Formula  Symmetry  Case  Functional  Remark  600 K Seebeck coefficient when doped to 1e+18 carriers per cubic centimeter [μV K⁻¹]  600 K Seebeck coefficient when doped to 1e+19 carriers per cubic centimeter [μV K⁻¹]  600 K Seebeck coefficient when doped to 1e+20 carriers per cubic centimeter [μV K⁻¹]  600 K Seebeck coefficient when doped to 1e+21 carriers per cubic centimeter [μV K⁻¹]
orthorhombic AgTaO3  Cmcm  electrons in the conduction band  r2SCAN+SOC  -  -663  -466  -278  -115
CaGa2SnO6  R-3  valence-band holes  r2SCAN+SOC  -  894  696  498  300
cubic SrZrO3  Pm-3m  valence-band holes  r2SCAN+SOC  -  809  611  413  219
Li4Ba3Sn8  C2/m  electrons in the conduction band  HSE06+SOC  -  -53  -53  -54  -24
Cu2O3  Fdd2  valence-band holes  r2SCAN+SOC  The undoped crystal's own electrons and holes change the coefficient by 10 μV/K or more up to 10¹⁸ per cm³ at 300 K, up to 10²⁰ at 600 K and up to 10²¹ at 900 K, and the second set's often at heavier doping and lower temperature too. Those values, of which some even have their sign reversed, hang on the gap, and on giving electrons and holes the same relaxation time. r2SCAN usually makes a gap too narrow. HSE06 gives these bands a gap of 1.52 eV; The holes are so heavy that they may hop rather than move in bands, which the calculation assumes  -314  -293  101  304
chalcopyrite ZnSnP2  I-42d  electrons in the conduction band  r2SCAN+SOC  -  -430  -280  -194  -99
Al2(CN2)3  R-3c  electrons in the conduction band  HSE06+SOC  -  -579  -381  -194  -69
BaV2O6  C222  valence-band holes  r2SCAN+SOC  -  722  524  326  129